Zr3ZnN in Cmcm; DFT-r2SCAN; √⟨u_a²⟩ of N at 298 K: 0.066 Å; b-axis RMS displacement of N at 298 K: 0.072 Å; rms vibrational amplitude of nitrogen in the c direction at 298 K: 0.067 Å
TlZnSO4Cl in P2_1/c, no. 14; DFT-r2SCAN; √⟨u_a²⟩ of O at 298 K: 0.177 Å; b-axis RMS displacement of O at 298 K: 0.175 Å; rms vibrational amplitude of oxygen in the c direction at 298 K: 0.164 Å
Ga2InAg3Se6 in I-4, no. 82; r2SCAN+rVV10; rms vibrational amplitude of silver in the c direction at 298 K: 0.198 Å; rms displacement of Ag perpendicular to c at 298 K: 0.200 Å; rms vibrational amplitude of indium in the c direction at 298 K: 0.130 Å; rms displacement of In perpendicular to c at 298 K: 0.134 Å; rms vibrational amplitude of gallium in the c direction at 298 K: 0.123 Å; rms displacement of Ga perpendicular to c at 298 K: 0.122 Å
YOF in Pnma; DFT-r2SCAN; √⟨u_a²⟩ of Y at 298 K: 0.063 Å; b-axis RMS displacement of Y at 298 K: 0.062 Å; rms vibrational amplitude of yttrium in the c direction at 298 K: 0.063 Å; √⟨u_a²⟩ of O at 298 K: 0.072 Å; b-axis RMS displacement of O at 298 K: 0.072 Å; rms vibrational amplitude of oxygen in the c direction at 298 K: 0.075 Å
FrClF4 in C2/c; DFT-r2SCAN; √⟨u_a²⟩ of Fr at 298 K: 0.204 Å; b-axis RMS displacement of Fr at 298 K: 0.196 Å; rms vibrational amplitude of francium in the c direction at 298 K: 0.197 Å; √⟨u_a²⟩ of Cl at 298 K: 0.198 Å; b-axis RMS displacement of Cl at 298 K: 0.195 Å; rms vibrational amplitude of chlorine in the c direction at 298 K: 0.185 Å
Ca4BaTe5 in C2/m, no. 12; r2SCAN+rVV10; √⟨u_a²⟩ of Ba at 298 K: 0.106 Å; b-axis RMS displacement of Ba at 298 K: 0.103 Å; rms vibrational amplitude of barium in the c direction at 298 K: 0.105 Å; √⟨u_a²⟩ of Ca at 298 K: 0.112 Å; b-axis RMS displacement of Ca at 298 K: 0.112 Å; rms vibrational amplitude of calcium in the c direction at 298 K: 0.112 Å
Pu3AcTl2O12 in R-3m, no. 166; DFT-r2SCAN; rms vibrational amplitude of thallium in the c direction at 298 K: 0.126 Å; rms displacement of Tl perpendicular to c at 298 K: 0.193 Å; rms vibrational amplitude of actinium in the c direction at 298 K: 0.080 Å; rms displacement of Ac perpendicular to c at 298 K: 0.108 Å; rms vibrational amplitude of plutonium in the c direction at 298 K: 0.085 Å; rms displacement of Pu perpendicular to c at 298 K: 0.081 Å
InGaAl2O6 in C2/c; DFT-r2SCAN; √⟨u_a²⟩ of Al at 298 K: 0.067 Å; b-axis RMS displacement of Al at 298 K: 0.068 Å; rms vibrational amplitude of aluminum in the c direction at 298 K: 0.063 Å; √⟨u_a²⟩ of O at 298 K: 0.079 Å; b-axis RMS displacement of O at 298 K: 0.082 Å; rms vibrational amplitude of oxygen in the c direction at 298 K: 0.074 Å
LiIO3 in P4_2/n, no. 86; DFT-r2SCAN; rms vibrational amplitude of lithium in the c direction at 298 K: 0.123 Å; rms displacement of Li perpendicular to c at 298 K: 0.161 Å; rms vibrational amplitude of iodine in the c direction at 298 K: 0.120 Å; rms displacement of I perpendicular to c at 298 K: 0.119 Å; rms vibrational amplitude of oxygen in the c direction at 298 K: 0.159 Å; rms displacement of O perpendicular to c at 298 K: 0.162 Å
TaLi2O3 in Fddd, no. 70; DFT-r2SCAN; √⟨u_a²⟩ of O at 298 K: 0.077 Å; b-axis RMS displacement of O at 298 K: 0.081 Å; rms vibrational amplitude of oxygen in the c direction at 298 K: 0.076 Å
Re3P4 in C2/m, no. 12; DFT-r2SCAN; √⟨u_a²⟩ of Re at 298 K: 0.046 Å; b-axis RMS displacement of Re at 298 K: 0.050 Å; rms vibrational amplitude of rhenium in the c direction at 298 K: 0.046 Å; √⟨u_a²⟩ of P at 298 K: 0.061 Å; b-axis RMS displacement of P at 298 K: 0.060 Å; rms vibrational amplitude of phosphorus in the c direction at 298 K: 0.058 Å
Li4O3H3Br in P2_1/m, no. 11; DFT-r2SCAN; √⟨u_a²⟩ of H at 298 K: 0.198 Å; b-axis RMS displacement of H at 298 K: 0.209 Å; rms vibrational amplitude of hydrogen in the c direction at 298 K: 0.195 Å; √⟨u_a²⟩ of Br at 298 K: 0.168 Å; b-axis RMS displacement of Br at 298 K: 0.151 Å; rms vibrational amplitude of bromine in the c direction at 298 K: 0.132 Å